DFT results

## CaMgO4 [P21/c], neutral point defect V_Ca, cell size N_atoms = 24
DFT-PBEsol results
total spin magnetic moment of the cell: 1.997 μ_B
highest spin magnetic moment among all atomic sites: 0.172 μ_B